We ran r2SCAN meta-GGA on Pd₃InO₆ (Cmmm, No. 65) and found that its energy above the hull (EAH) is 20 meV atom⁻¹, its E_coh is 4.05 eV atom⁻¹, its DOS at EF is 0.18 per eV per atom, its band-structure Sommerfeld coefficient γ_band is 4.3 mJ/(mol K²) and its crystal density is 7.58 g cm⁻³.

We ran r2SCAN meta-GGA on La₇PN₅ (Cmcm, No. 63) and found that its energy above the hull (EAH) is 6 meV atom⁻¹, its E_coh is 5.68 eV atom⁻¹, its DOS at EF is 0.30 per eV per atom, its band-structure Sommerfeld coefficient γ_band is 9.2 mJ/(mol K²) and its crystal density is 6.63 g cm⁻³.

We ran r2SCAN meta-GGA on Sr2Ru5B4 (Fmmm) and found that its energy above the hull (EAH) is 94 meV atom⁻¹, its E_coh is 5.71 eV atom⁻¹, its DOS at EF is 0.55 per eV per atom, its band-structure Sommerfeld coefficient γ_band is 14.3 mJ/(mol K²) and its crystal density is 7.55 g cm⁻³.

We ran r2SCAN meta-GGA on Gd₃CuAl₃Ge₂ (P6̄2m, No. 189) and found that its energy above the hull (EAH) is 0.0 meV atom⁻¹, its E_coh is 4.52 eV atom⁻¹, its DOS at EF is 0.39 per eV per atom, its band-structure Sommerfeld coefficient γ_band is 8.28 mJ/(mol K²) and its crystal density is 7.01 g cm⁻³.

We ran r2SCAN meta-GGA on Ag5As (Amm2) and found that its energy above the hull (EAH) is 86 meV atom⁻¹, its E_coh is 2.78 eV atom⁻¹, its DOS at EF is 0.26 per eV per atom, its band-structure Sommerfeld coefficient γ_band is 3.72 mJ/(mol K²) and its crystal density is 9.62 g cm⁻³.

When Sc₇Ge₂Te₂ (Imm2, No. 44) is calculated with r2SCAN meta-GGA, the energy above the hull (EAH) is 41 meV atom⁻¹, the E_coh is 4.59 eV atom⁻¹, the DOS at EF is 0.55 per eV per atom, the band-structure Sommerfeld coefficient γ_band is 14.2 mJ/(mol K²), the crystal density is 4.81 g cm⁻³ and the E_form (SOC) is -0.909 eV atom⁻¹.

When La₈FeNi₂ (C2/m, No. 12) is calculated with r2SCAN meta-GGA, the energy above the hull (EAH) is 120 meV atom⁻¹, the E_coh is 4.13 eV atom⁻¹, the DOS at EF is 0.97 per eV per atom, the band-structure Sommerfeld coefficient γ_band is 25.2 mJ/(mol K²) and the crystal density is 6.10 g cm⁻³.

When La₂Co₅Ga₄ (Fmmm, No. 69) is calculated with r2SCAN meta-GGA, the energy above the hull (EAH) is 187 meV atom⁻¹, the E_coh is 4.16 eV atom⁻¹, the DOS at EF is 0.34 per eV per atom, the band-structure Sommerfeld coefficient γ_band is 8.9 mJ/(mol K²) and the crystal density is 7.48 g cm⁻³.

We ran r2SCAN meta-GGA on Ti₈MoAl₂ (C2/m, No. 12) and found that its energy above the hull (EAH) is 51 meV atom⁻¹, its E_coh is 4.76 eV atom⁻¹, its DOS at EF is 0.65 per eV per atom, its band-structure Sommerfeld coefficient γ_band is 16.9 mJ/(mol K²) and its crystal density is 4.80 g cm⁻³.

When V₂MoRh (P4/mmm, No. 123) is calculated with r2SCAN meta-GGA, the energy above the hull (EAH) is 46 meV atom⁻¹, the E_coh is 5.36 eV atom⁻¹, the DOS at EF is 0.91 per eV per atom, the band-structure Sommerfeld coefficient γ_band is 8.56 mJ/(mol K²) and the crystal density is 8.94 g cm⁻³.

We ran r2SCAN meta-GGA on ZrGaSi (Cmcm, No. 63) and found that its energy above the hull (EAH) is 51 meV atom⁻¹, its E_coh is 5.02 eV atom⁻¹, its DOS at EF is 0.41 per eV per atom, its band-structure Sommerfeld coefficient γ_band is 2.85 mJ/(mol K²) and its crystal density is 6.00 g cm⁻³.

We ran r2SCAN meta-GGA on MgNi₄Ge₆ (I4̄2m, No. 121) and found that its energy above the hull (EAH) is 120 meV atom⁻¹, its E_coh is 4.09 eV atom⁻¹, its DOS at EF is 0.44 per eV per atom, its band-structure Sommerfeld coefficient γ_band is 11.6 mJ/(mol K²) and its crystal density is 6.89 g cm⁻³.

When Pu3Br3Cl4 (I-43d) is calculated with r2SCAN+rVV10, the energy above the hull (EAH) is 0.0 meV atom⁻¹, the E_coh is 4.33 eV atom⁻¹, the DOS at EF is 1.19 per eV per atom, the band-structure Sommerfeld coefficient γ_band is 28.0 mJ/(mol K²), the crystal density is 6.79 g cm⁻³ and the E_form (SOC) is -2.171 eV atom⁻¹.

When Pd₃AgZn₄ (Pmmm, No. 47) is calculated with r2SCAN meta-GGA, the energy above the hull (EAH) is 27 meV atom⁻¹, the E_coh is 3.07 eV atom⁻¹, the DOS at EF is 0.29 per eV per atom, the band-structure Sommerfeld coefficient γ_band is 5.44 mJ/(mol K²) and the crystal density is 10 g cm⁻³.

When Sr₂Ir₃AuSn₄ (P4̄m2, No. 115) is calculated with r2SCAN meta-GGA, the energy above the hull (EAH) is 67 meV atom⁻¹, the E_coh is 4.64 eV atom⁻¹, the DOS at EF is 0.61 per eV per atom, the band-structure Sommerfeld coefficient γ_band is 14.4 mJ/(mol K²), the crystal density is 10.29 g cm⁻³ and the E_form (SOC) is -0.490 eV atom⁻¹.

When Nb₆IrAl (Pm3̄, No. 200) is calculated with r2SCAN meta-GGA, the energy above the hull (EAH) is 0.0 meV atom⁻¹, the E_coh is 6.55 eV atom⁻¹, the DOS at EF is 0.78 per eV per atom, the band-structure Sommerfeld coefficient γ_band is 14.72 mJ/(mol K²), the crystal density is 9.39 g cm⁻³ and the E_form (SOC) is -0.389 eV atom⁻¹.

When Ti₃Zn₂In₂ (Cmmm, No. 65) is calculated with r2SCAN meta-GGA, the energy above the hull (EAH) is 24 meV atom⁻¹, the E_coh is 3.37 eV atom⁻¹, the DOS at EF is 0.47 per eV per atom, the band-structure Sommerfeld coefficient γ_band is 7.77 mJ/(mol K²) and the crystal density is 6.89 g cm⁻³.

When Mn₂PdPt₉ (P4/mmm, No. 123) is calculated with r2SCAN meta-GGA, the energy above the hull (EAH) is 0.0 meV atom⁻¹, the E_coh is 5.50 eV atom⁻¹, the DOS at EF is 0.78 per eV per atom, the band-structure Sommerfeld coefficient γ_band is 22.1 mJ/(mol K²), the crystal density is 18.15 g cm⁻³ and the E_form (SOC) is -0.344 eV atom⁻¹.

We ran r2SCAN+rVV10 on TaVSe4 (C2/m) and found that its energy above the hull (EAH) is 2 meV atom⁻¹, its E_coh is 4.93 eV atom⁻¹, its DOS at EF is 0.19 per eV per atom, its band-structure Sommerfeld coefficient γ_band is 2.70 mJ/(mol K²), its crystal density is 6.94 g cm⁻³ and its E_form (SOC) is -0.917 eV atom⁻¹.

We ran r2SCAN meta-GGA on Y₃Pd₄Ge₄ (Immm, No. 71) and found that its energy above the hull (EAH) is 0.0 meV atom⁻¹, its E_coh is 4.98 eV atom⁻¹, its DOS at EF is 0.56 per eV per atom, its band-structure Sommerfeld coefficient γ_band is 14.4 mJ/(mol K²) and its crystal density is 7.95 g cm⁻³.

When La₂PtSn₂ (C2/m, No. 12) is calculated with r2SCAN meta-GGA, the energy above the hull (EAH) is 16 meV atom⁻¹, the E_coh is 5.06 eV atom⁻¹, the DOS at EF is 0.62 per eV per atom, the band-structure Sommerfeld coefficient γ_band is 7.25 mJ/(mol K²), the crystal density is 8.58 g cm⁻³ and the E_form (SOC) is -1.041 eV atom⁻¹.

When K₄Zn₃InF₁₂ (Im3̄m, No. 229) is calculated with r2SCAN meta-GGA, the energy above the hull (EAH) is 85 meV atom⁻¹, the E_coh is 3.77 eV atom⁻¹, the DOS at EF is 0.19 per eV per atom, the band-structure Sommerfeld coefficient γ_band is 8.8 mJ/(mol K²) and the crystal density is 4.00 g cm⁻³.

When NpBPO (Pmc21) is calculated with r2SCAN meta-GGA, the energy above the hull (EAH) is 522 meV atom⁻¹, the E_coh is 5.58 eV atom⁻¹, the DOS at EF is 0.12 per eV per atom, the band-structure Sommerfeld coefficient γ_band is 1.08 mJ/(mol K²), the crystal density is 7.31 g cm⁻³ and the E_form (SOC) is -1.339 eV atom⁻¹.

When MnPdRhO₆ (P3̄1c, No. 163) is calculated with r2SCAN meta-GGA, the energy above the hull (EAH) is 158 meV atom⁻¹, the E_coh is 4.29 eV atom⁻¹, the DOS at EF is 0.29 per eV per atom, the band-structure Sommerfeld coefficient γ_band is 6.21 mJ/(mol K²) and the crystal density is 6.75 g cm⁻³.

When Pd₆Ag₅S (Immm, No. 71) is calculated with r2SCAN meta-GGA, the energy above the hull (EAH) is 48 meV atom⁻¹, the E_coh is 3.59 eV atom⁻¹, the DOS at EF is 0.33 per eV per atom, the band-structure Sommerfeld coefficient γ_band is 9.5 mJ/(mol K²) and the crystal density is 10.55 g cm⁻³.

When V2Pd8Ga (C2/m) is calculated with r2SCAN meta-GGA, the energy above the hull (EAH) is 50 meV atom⁻¹, the E_coh is 4.42 eV atom⁻¹, the DOS at EF is 0.74 per eV per atom, the band-structure Sommerfeld coefficient γ_band is 19.1 mJ/(mol K²) and the crystal density is 10.54 g cm⁻³.

We ran r2SCAN+rVV10 on CaCoB (P4/nmm, No. 129) and found that its energy above the hull (EAH) is 0.0 meV atom⁻¹, its E_coh is 4.80 eV atom⁻¹, its DOS at EF is 0.18 per eV per atom, its band-structure Sommerfeld coefficient γ_band is 1.26 mJ/(mol K²) and its crystal density is 3.59 g cm⁻³.

When BaMg₂IrZn (P4/mmm, No. 123) is calculated with r2SCAN meta-GGA, the energy above the hull (EAH) is 43 meV atom⁻¹, the E_coh is 3.10 eV atom⁻¹, the DOS at EF is 0.52 per eV per atom, the band-structure Sommerfeld coefficient γ_band is 6.15 mJ/(mol K²), the crystal density is 5.79 g cm⁻³ and the E_form (SOC) is -0.283 eV atom⁻¹.

When YPdPtAl (P6₃mc, No. 186) is calculated with r2SCAN meta-GGA, the energy above the hull (EAH) is 12 meV atom⁻¹, the E_coh is 5.51 eV atom⁻¹, the DOS at EF is 0.51 per eV per atom, the band-structure Sommerfeld coefficient γ_band is 4.84 mJ/(mol K²), the crystal density is 9.28 g cm⁻³ and the E_form (SOC) is -1.123 eV atom⁻¹.

When Ba₂YIn₂Bi₄ (C2/m, No. 12) is calculated with r2SCAN+rVV10, the energy above the hull (EAH) is 44 meV atom⁻¹, the E_coh is 3.47 eV atom⁻¹, the DOS at EF is 0.31 per eV per atom, the band-structure Sommerfeld coefficient γ_band is 6.66 mJ/(mol K²), the crystal density is 7.59 g cm⁻³ and the E_form (SOC) is -0.760 eV atom⁻¹.

We ran r2SCAN+rVV10 on HoTe3 (Cmcm) (remark: 4f levels left out) and found that its energy above the hull (EAH) is 0.0 meV atom⁻¹, its DOS at EF is 0.20 per eV per atom, its band-structure Sommerfeld coefficient γ_band is 1.92 mJ/(mol K²), its crystal density is 7.69 g cm⁻³ and its E_form (SOC) is -1.051 eV atom⁻¹.

We ran r2SCAN meta-GGA on Ba₂Ag₄ZnGa₃ (P4̄m2, No. 115) and found that its energy above the hull (EAH) is 59 meV atom⁻¹, its E_coh is 2.83 eV atom⁻¹, its DOS at EF is 0.68 per eV per atom, its band-structure Sommerfeld coefficient γ_band is 16.1 mJ/(mol K²) and its crystal density is 6.96 g cm⁻³.